DFT results

Calculations on K₂AgCoF₆ in #2 with r2SCAN+U yield a n(F 2p) per atom summed over filled states of 5.7 and a band center ε_2p − E_VBM of occupied F states of -3.88 eV. With r²SCAN, we obtain for CuPuZrS₄ in #74 a n(S 3p) per atom summed over filled states of 4.6 and a DOS-weighted average of E − EF over occupied S 3p states of -3.63 eV. Calculations on Fe7Ir in P4/mmm with r²SCAN yield a n(Fe 3d) per atom summed over filled states of 6.7, a DOS-weighted average of E − EF over occupied Fe 3d states of -2.43 eV, a n(Ir 5d) per atom summed over filled states of 8.1 and a DOS-weighted average of E − EF over occupied Ir 5d states of -3.31 eV. With r2SCAN+rVV10, we obtain for vacancy-ordered double perovskite Rb₂TiI₆ a n(Rb 4p) per atom summed over filled states of 6.0, a band center ε_4p − E_VBM of occupied Rb states of -10.46 eV, a n(Ti 3d) per atom summed over filled states of 2.6, a band center ε_3d − E_VBM of occupied Ti states of -2.44 eV, a n(I 5p) per atom summed over filled states of 5.4 and a band center ε_5p − E_VBM of occupied I states of -1.73 eV. With r²SCAN, we obtain for Ti3MoAs4 in P-3m1 a n(Ti 3d) per atom summed over filled states of 2.9, a DOS-weighted average of E − EF over occupied Ti 3d states of -2.34 eV, a n(Mo 4d) per atom summed over filled states of 5.3, a DOS-weighted average of E − EF over occupied Mo 4d states of -2.83 eV, a n(As 4s) per atom summed over filled states of 1.6 and a DOS-weighted average of E − EF over occupied As 4s states of -11.69 eV. Calculations on BaAu₃Al₂ in #63 with r²SCAN yield a n(Ba 5p) per atom summed over filled states of 6.0, a DOS-weighted average of E − EF over occupied Ba 5p states of -13.97 eV, a n(Au 5d) per atom summed over filled states of 9.7, a DOS-weighted average of E − EF over occupied Au 5d states of -5.11 eV, a n(Al 3p) per atom summed over filled states of 2.6 and a DOS-weighted average of E − EF over occupied Al 3p states of -3.62 eV. With r2SCAN+U+rVV10, we obtain for Mn2P4O13 in C2/c a n(Mn 3d) per atom summed over filled states of 4.8, a band center ε_3d − E_VBM of occupied Mn states of -3.12 eV, a n(P 3p) per atom summed over filled states of 1.1, a band center ε_3p − E_VBM of occupied P states of -5.86 eV, a n(O 2p) per atom summed over filled states of 5.0 and a band center ε_2p − E_VBM of occupied O states of -3.25 eV. Calculations on MgTiCo₄ in #216 with r²SCAN yield a n(Ti 3d) per atom summed over filled states of 3.0, a DOS-weighted average of E − EF over occupied Ti 3d states of -2.15 eV, a n(Co 3d) per atom summed over filled states of 7.8 and a DOS-weighted average of E − EF over occupied Co 3d states of -2.80 eV.